Simulation summary

Ti63Bi (Fmm2)
functional: PBEsol
unit-cell volume (Z = 4): 4311 Å³

monoclinic Al2O3 (No. 14)
functional: rigid-ion Morse (force field)
unit-cell volume (20 atoms): 182.8 Å³
volume per atom: 9.142 Å³

Ca2RuSnN (P4/mmm)
functional: r²SCAN
unit-cell volume (5 atoms): 98.35 Å³

tetragonal PdF4 (No. 109)
functional: r²SCAN
unit-cell volume (Z = 4): 250.4 Å³

tetragonal Sc2AlGe2 (No. 127)
functional: r²SCAN
unit-cell volume: 181.6 Å³
number of atoms in the cell: 10

cubic CoPtPdCu (No. 216)
functional: MACE-MPA-0 (machine-learned potential)
unit-cell volume: 220.2 Å³
number of formula units Z: 4

hexagonal BaCuP (No. 187)
functional: AM05
unit-cell volume (Z = 1): 67.59 Å³
volume per atom: 22.53 Å³

hexagonal W4B4C3 (No. 194)
functional: r²SCAN
unit-cell volume: 207.2 Å³
number of atoms in the cell: 22
volume per atom: 9.420 Å³